Computed values

optB86b-vdW run on Sn3TaS2 in R3m finished: mean atomic volume = 23.0 Å³/atom
r2SCAN run on La2 S2 Se1 in No. 62 finished: calculated density = 5.33 g/cm3, decomposition energy ΔEd (compound minus competing phases) = -9 meV atom⁻¹, crystal binding energy relative to isolated atoms = 5.73 eV per atom
r2SCAN+rVV10 run on Au1 Gd1 Mg1 in No. 189 finished: elastic shear modulus = 27 GPa, modulus of elasticity = 73 GPa
r2SCAN run on half-Heusler TiIrSb in No. 216 (remark: without LO-TO splitting) finished: ω_max(Γ) = 229 cm⁻¹
r2SCAN+rVV10 run on S3 Sb1 Tl3 in No. 160 finished: calculated density = 7.13 g/cm3, decomposition energy ΔEd (compound minus competing phases) = -8 meV atom⁻¹, crystal binding energy relative to isolated atoms = 3.15 eV per atom
PBEsol run on As1 Mg1 Na1 in No. 129, -2% (001) biaxial strain finished: εzz (z normal to the (001) plane) = 1.171 %
PBE+D3(BJ) run on As1 B1 Ga1 N1 in No. 187 finished: lowest zone-center optical phonon frequency (negative if imaginary) = 34.18 cm⁻¹
r2SCAN run on Eu1 Ge1 Li2 S4 in No. 121 finished: magnetic moment per atom = 0.00 μB/atom
Boltzmann equation in PET-MAD, on a structure that the potential relaxed and DFT didn't run on Cs2MgI2Br2 in I4/mmm, temperature: 300 finished: relative weight of the Wigner coherence term in κ_lat at room temperature (BTE with an ML interatomic potential) = 15 %, four-phonon scattering rate normalized to the total rate for heat-carrying phonons at room temperature (BTE with MLP force constants) = 17 %, Λ at κ_cum/κL = 0.5 (MLP-based phonon BTE, 300 K) = 5.8 nm
r2SCAN+rVV10, from the Fermi surface run on Ba4 Cd1 Sn6 in No. 187 finished: mean intraband plasma frequency = 1.67 eV
PBEsol run on ordered AlAs0.5Sb0.5 in No. 115 (remark: doubtful) finished: mean electronic dielectric constant ε∞ = 11.30, isotropic average of the lattice thermal conductivity tensor at room temperature = 35.74 W m⁻¹ K⁻¹, κL perpendicular to c at room temperature = 37.72 W m⁻¹ K⁻¹, κph ∥ c at room temperature = 31.77 W m⁻¹ K⁻¹, κl,avg (300 K, no isotope scattering) = 36.33 W m⁻¹ K⁻¹, polarization-averaged long-wavelength refractive index = 3.362
GLLB-SC run on TaSbO5 in Pm finished: harmonic average of the effective mass of holes over crystal directions = 2.328 m0
r2SCAN+rVV10 run on Li1 Po1 Tl1 in No. 186 finished: calculated density = 7.96 g/cm3, decomposition energy ΔEd (compound minus competing phases) = 44 meV atom⁻¹, crystal binding energy relative to isolated atoms = 2.71 eV per atom
PBEsol run on C1 Hf1 Mo1 N1 in No. 156 finished: ρ × λ (directional average) = 16.13 10⁻¹⁶ Ω m², ρλ figure of merit for basal-plane transport = 11.28 10⁻¹⁶ Ω m², c-axis resistivity scaling figure of merit (ρ0λ) = 113.8 10⁻¹⁶ Ω m², Hill-averaged Poisson ratio = 0.249, longitudinal wave speed cL in a polycrystal = 6.859 km/s, polycrystalline transverse sound velocity = 3.964 km/s
PBE+D3(BJ) run on Mo3 Re1 S8 in No. 187 finished: near-Fermi-level density of states (DOS, window half-width ≈ 0.4 eV) = 0.253 states/eV per atom
PBEsol run on C1 Ge2 Si2 Zr1 in No. 156 finished: calculated density = 5.174 g/cm3, average nearest-neighbor distance = 2.216 angstrom, unit-cell parameter a = 3.133 angstrom, c-axis lattice parameter = 11.50 angstrom, average Zr-site bond length (10 nearest neighbors) = 2.997 angstrom
PBE+D3(BJ) run on 2H-tin(IV) sulfide, nanosheet, 2 ML finished: cleavage energy Ecl = 0.33 J/m^2
r2SCAN run on Ir2 Y5 in No. 15 finished: Fermi speed = 1.88 10⁵ m/s
isotropic Eliashberg theory in PBEsol run on Hg3 Os1 in No. 221 finished: isotropic Eliashberg Tc = 0.0 K
PBEsol run on TaW2Nb in F-43m, on the lattice of TaW2Mo finished: near-Fermi-level density of states (DOS, window half-width ≈ 0.2 eV) = 0.613 states/eV per atom, average Fermi velocity = 7.600 10⁵ m/s, ħω_p (directional average) = 8.321 eV, ρ × λ (directional average) = 6.424 10⁻¹⁶ Ω m²
PBEsol run on fluorite-type lead difluoride, -1.5% (111) biaxial strain finished: static dielectric constant ε0 = 26.5; vs experiment: unstrained PbF2 (fluorite, Fm-3m): static permittivity 29 (single crystal, 298 K)
PBE run on half-Heusler TiFeSb finished: mean atomic volume = 17.7 Å³/atom
WC run on cubic perovskite potassium vanadium trifluoride (remark: not the ground state) finished: computed bandgap energy = 0.67 eV
r2SCAN run on Li1 Os1 Sn4 in No. 140 finished: mean atomic volume = 20.7 Å³/atom
PBEsol run on ordered Ge0.25Si0.75O2 in No. 71, +0.75% (001) biaxial strain finished: computed minimum direct band gap = 3.670 eV
PBE run on K2SiH6 (potassium hexahydridosilicate) in No. 225 finished: calculated density = 1.53 g/cm3, decomposition energy ΔEd (compound minus competing phases) = -55 meV atom⁻¹, crystal binding energy relative to isolated atoms = 2.39 eV per atom
PBE run on Cl3 Ni1 Tl1 in No. 194 finished: calculated density = 4.91 g/cm3, decomposition energy ΔEd (compound minus competing phases) = 4 meV atom⁻¹, crystal binding energy relative to isolated atoms = 3.03 eV per atom
PBEsol run on Ba3ZrHf2O9 in P4/mmm finished: static dielectric constant ε0 = 49.1
PBE run on Li2SrNb2O7 in Cmcm, neutral Nb vacancy, 24-atom cell finished: largest atomic spin magnetic moment = 0.763 μ_B
r2SCAN run on Ba2AlF7 in P42/m finished: mean atomic volume = 16.9 Å³/atom
r2SCAN run on N3 Nb1 Ti1 V1 in No. 107 finished: near-Fermi-level density of states (DOS, window half-width ≈ 0.2 eV) = 0.590 states/eV per atom, ħω_p (directional average) = 6.518 eV, intraband plasma frequency ωp (E ∥ ab) = 7.922 eV, Drude plasma energy ħω_p along the c axis = 1.389 eV, ρ × λ (directional average) = 6.653 10⁻¹⁶ Ω m², ρλ figure of merit for basal-plane transport = 4.554 10⁻¹⁶ Ω m²
PBEsol+DMFT at 600 K, paramagnetic run on Cr1 O6 Ru1 Sr2 in No. 148, double counting: following, kelvin: 600 finished: DMFT gap in the paramagnetic phase = 1.3 eV, largest screened local moment along one axis from paramagnetic DMFT = 2.8 μ_B, largest equal-time local moment along one axis in DMFT = 3.00 μ_B